[r²SCAN+rVV10] Ag3 Bi1 Te3 (R-3, #148): formation energy = -0.1 eV/atom
[r²SCAN] N8 Rb1 Sc4 Zr3 (R-3m, #166): share of the equilibrium shape on its main form of face = 64 %, elongation of the equilibrium shape = 1, sphericity of the equilibrium shape = 0.66, formation energy of a 5 nm particle = -1.774 eV per atom
[r²SCAN] Cu3 F2 O2 (P21/c, #14), temp. 300 K: lattice thermal conductivity within one 100 nm grain (a) = 3.4 W/(m K), lattice thermal conductivity within one 100 nm grain (b) = 2.7 W/(m K), lattice thermal conductivity within one 100 nm grain (c) = 2.4 W/(m K)
[r²SCAN + SOC] Na2BeB2O5 (C2/c), electrons: Seebeck coefficient at 600 K (doping 1e+18 per cm³) = -510 μV/K, Seebeck coefficient at 600 K (doping 1e+19 per cm³) = -314 μV/K, Seebeck coefficient at 600 K (doping 1e+20 per cm³) = -136 μV/K
[r²SCAN+rVV10] Cl1 O4 Re1 Sn1 (Pmn21, #31): energy above hull = 97 meV/atom, cohesive energy = 5.07 eV/atom, density = 5.57 g/cm³, formation energy with spin-orbit coupling = -1.597 eV/atom
[r²SCAN+U] FeCr2O4 (Cmcm): electron mass (along a) = 0.91 m_e, electron mass (along c) = 2.7 m_e, electron mass (along b) = 3.8 m_e
[r²SCAN] Bi1 S6 Ta3 (R-3c, #167), temperature: 300: share of the heat-carrying phonons' scattering that is by four-phonon collisions at 300 K by the Boltzmann equation in r2SCAN = 10.0 %, free path beyond which half of the heat is carried at 300 K by the Boltzmann equation in r2SCAN = 57.7 nm
[r²SCAN+U] CaAg2NiF6 (Pmmn): field gradient Vzz (Ag) = -4.22 ×10²¹ V/m², field gradient's asymmetry (Ag) = 0.80, field gradient Vzz (Ca) = -2.25 ×10²¹ V/m², field gradient's asymmetry (Ca) = 0.38, quadrupole coupling size (Ca) = 2.22 MHz, highest NQR line (Ca) = 0.469 MHz
[DD-RSH-CAM] molybdenite (MoS2) (P63/mmc, #194), arsenic on the molybdenum site (As_Mo): transition level above valence band (0/-1) = 0.36 eV, transition level below conduction band (0/-1) = 1.11 eV
[GGA-PBEsol] Al4 Ga1 Ni1 (P4/mmm, #123), with the lattice vectors of NiAl4Si (remark: without LO-TO splitting): highest zone-center phonon frequency = 341 cm-1
[r²SCAN+rVV10] MgAl2O4(111) on CaPtF6(01-12): work of separation = 1.45 J/m², shortest distance across = 1.76 Å, interface dipole = -2.29 eV
[r²SCAN] Bi4 Pt2 Rh1 (C2/m, #12): electrons per atom (filled shells, Rh 4d) = 8.5, band centre from the Fermi level (filled shells, Rh 4d) = -2.43 eV, electrons per atom (filled shells, Pt 5d) = 9.0, band centre from the Fermi level (filled shells, Pt 5d) = -3.49 eV, electrons per atom (filled shells, Bi 6s) = 1.8, band centre from the Fermi level (filled shells, Bi 6s) = -11.21 eV
[r²SCAN+rVV10] Ag1 La3 N1 (Pnma, #62): electrons per atom (filled shells, La 5d) = 2.0, band centre from the Fermi level (filled shells, La 5d) = -1.60 eV, electrons per atom (filled shells, La 4f) = 0.2, band centre from the Fermi level (filled shells, La 4f) = -1.95 eV, electrons per atom (filled shells, Ag 4d) = 9.7, band centre from the Fermi level (filled shells, Ag 4d) = -5.00 eV
[HSE] wurtzite GaN, complex of arsenic on the nitrogen site and a gallium-site vacancy (As_N–V_Ga) (remark: As_N–v_Ga can rearrange into a lower defect): binding energy (positive if they attract) (Fermi level at the conduction band's bottom) = 1.82 eV
[r²SCAN] PbCd2UO6 (R-3): nearest neighbours (U–O) = 2.09 Å, nearest neighbours (Cd–O) = 2.20 Å, nearest neighbours (Pb–O) = 2.52 Å
[r²SCAN] HgInBr (F-43m): formation energy = -0.5 eV/atom
[r²SCAN] ordered K0.5Li0.5PuS2 (Cmcm, #63): calculated band gap = 0.2 eV
[HSE] zinc-blende GaP (F-43m, #216), vacancy-assisted diffusion of substitutional zinc on gallium sites, 4- charge state (remark: The guest and the vacancy have formal charges of one sign, so they may repel, and be kept together only by the definition): migration barrier (in all three dimensions) = 2.06 eV, top of the highest hop in which the guest moves = 1.65 eV
[SevenNet-0 (machine-learned potential)] ordered K0.5Na0.5InAs (P21/m, #11), (2,2) superlattice: bulk modulus = 20 GPa
[r²SCAN] PdPtZn2 (P4/mmm): quadrupole coupling size (Zn) = 7.22 MHz, highest NQR line (Zn) = 1.98 MHz
[Boltzmann equation in r²SCAN] AgCuZnGeTe4 (I-4): mean width of the phonons, as a share of their frequency, in r2SCAN at 300 K = 2.1 %
[r²SCAN+rVV10] Ge2 Pb1 Rb2 S6 (C2/c, #15): mean Bader charge (Rb) = 0.84 e, mean Bader charge (Pb) = 1.11 e, mean Bader charge (Ge) = 1.42 e, mean Bader charge (S) = -0.94 e
[GAM] Ti2TaNbC4 (P4mm), (110) surface, 4.4 Å film: calculated band gap = 0.0 eV
[r²SCAN] Pt1 Ru3 V2 (I41/amd, #141): plasma frequency = 4.09 eV, rms Fermi velocity = 2.78 ×10⁵ m/s, resistivity times mean free path = 9.40 ×10⁻¹⁶ Ω m², lowest plasma frequency = 3.61 eV, highest plasma frequency = 4.31 eV, resistivity times mean free path along best axis = 8.31 ×10⁻¹⁶ Ω m²
[r²SCAN+U] mullite-type NdMn2O5, temp. 300 K: cubic forces at classical thermal displacements percent of harmonic = 14, four phonon percent of heat carrying phonons scattering = 3, tunnelling percent of conductivity = 3
[HSE] Co2 Ge1 Mn1 (Fm-3m, #225), (001) in-plane biaxial strain of +3% (remark: doubtful): volume = 12 Å³/atom
[HSE06+BSE] smithsonite (ZnCO3) (R-3c, #167): binding energy of the lowest direct exciton = 1.580 eV, energy of the lowest bright exciton = 6.060 eV, refractive index at 589 nm with excitons = 1.842; vs observed: refractive index = 1.7
[r²SCAN] Ge1 Nb1 Zr1 (P4/nmm, #129): colour CIELAB (L*) = 76, colour CIELAB (a*) = -1, colour CIELAB (b*) = -2, colour CIELAB (C*) = 2
[r²SCAN] Mg2 O6 Sb1 V1 (R3, #146), temp. 300 K: lattice thermal conductivity = 12 W/(m K), isotopically pure lattice thermal conductivity = 12 W/(m K), lattice thermal conductivity in 100 nm grains = 7.1 W/(m K), lattice thermal diffusivity = 4.2 mm²/s, isochoric heat capacity = 2.91 MJ/(m³ K), heat capacity weighted anharmonic linewidth percent of frequency = 1.2
[r²SCAN+rVV10] Ba3 Bi4 Rh2 (C2/m, #12): mean Bader charge (Ba) = 1.22 e, mean Bader charge (Rh) = -0.66 e, mean Bader charge (Bi) = -0.58 e
[r²SCAN] Cu2 Ge1 P1 Sr1 (I4mm, #107): elastic constant (C11) = 163 GPa, elastic constant (C12) = 41.4 GPa, elastic constant (C13) = 54.0 GPa, elastic constant (C33) = 150 GPa, elastic constant (C44) = 71.1 GPa, elastic constant (C66) = 44.3 GPa
[r²SCAN] Cu2 Hg1 S1 Se3 Sn1 (Cm, #8), temp. 300 K: median free path (heat carriers) = 75 nm, median speed (heat carriers) = 1.7 km/s, median lifetime (heat carriers) = 33 ps